Crystal  Space group  Theory  Remark  Result
amorphous Si67La19Al14 oxynitride with 60% N  -  r2SCAN+rVV10  a learned potential made the glass  density 3.82 g/cm³
C$_{46}$H$_{26}$Br$_{6}$N$_{8}$O$_{12}$  No. 2  r2SCAN0  -  computed smallest direct gap 3.107 eV